DFT results

tetragonal Pd4AgAu5 [#123] was studied in DFT-r2SCAN, where its average interband contribution to Im(ε) in the 800–2500 nm range equals 31. monoclinic CaGa3Ge [#8] was studied in DFT-r2SCAN, where its average interband contribution to Im(ε) in the 800–2500 nm range equals 27. Within DFT-r2SCAN, monoclinic IrPdPt [#12] is found to have an average interband contribution to Im(ε) in the 800–2500 nm range of 101. Within r2SCAN+rVV10, rhombohedral TiPtBi [#166] is found to have an average interband contribution to Im(ε) in the 800–2500 nm range of 16. tetragonal CaIrAlSi2 [#119] was studied in DFT-r2SCAN, where its average interband contribution to Im(ε) in the 800–2500 nm range equals 22. Within DFT-r2SCAN, SmPtGe2 [Immm] is found to have an average interband contribution to Im(ε) in the 800–2500 nm range of 23. Within DFT-r2SCAN, hexagonal ZrAgSn [#186] is found to have an average interband contribution to Im(ε) in the 800–2500 nm range of 28. Within DFT-r2SCAN, WRhPdPt [P4mm] is found to have an average interband contribution to Im(ε) in the 800–2500 nm range of 52. Within DFT-r2SCAN, tetragonal BaCaRu2Ge2 [#99] is found to have an average interband contribution to Im(ε) in the 800–2500 nm range of 22. hexagonal Laves phase zirconium dialuminide was studied in DFT-r2SCAN, where its average interband contribution to Im(ε) in the 800–2500 nm range equals 40. Within DFT-r2SCAN, tetragonal NbNiRuZn [#119] is found to have an average interband contribution to Im(ε) in the 800–2500 nm range of 30. Within DFT-r2SCAN, BaCa2Au9 [R-3m] is found to have an average interband contribution to Im(ε) in the 800–2500 nm range of 47. AgAu6Ga [P4/mmm] was studied in DFT-r2SCAN, where its average interband contribution to Im(ε) in the 800–2500 nm range equals 26. tetragonal ZrRhAu2 [#139] was studied in DFT-r2SCAN, where its average interband contribution to Im(ε) in the 800–2500 nm range equals 8.5. monoclinic MoBi2S [#12] was studied in r2SCAN+rVV10, where its average interband contribution to Im(ε) in the 800–2500 nm range equals 19. orthorhombic Ti6WRh5 [#65] was studied in DFT-r2SCAN, where its average interband contribution to Im(ε) in the 800–2500 nm range equals 31. Within DFT-r2SCAN, tetragonal ZrPtCuSi2 [#119] is found to have an average interband contribution to Im(ε) in the 800–2500 nm range of 32. Within DFT-r2SCAN, tetragonal ScCo2RuB [#123] is found to have an average interband contribution to Im(ε) in the 800–2500 nm range of 24. Within DFT-r2SCAN, HfGe2 [P6222] is found to have an average interband contribution to Im(ε) in the 800–2500 nm range of 33. Within DFT-r2SCAN, hexagonal CaPt3B [#187] is found to have an average interband contribution to Im(ε) in the 800–2500 nm range of 33. monoclinic La2Ru3B5 [#5] was studied in DFT-r2SCAN, where its average interband contribution to Im(ε) in the 800–2500 nm range equals 24. Pt2GeBi3 [Pm] was studied in r2SCAN+rVV10, where its average interband contribution to Im(ε) in the 800–2500 nm range equals 33. monoclinic Mo2Ga3Al4 [#12] was studied in DFT-r2SCAN, where its average interband contribution to Im(ε) in the 800–2500 nm range equals 18. Within DFT-r2SCAN, monoclinic SrRhSi2 [#11] is found to have an average interband contribution to Im(ε) in the 800–2500 nm range of 20.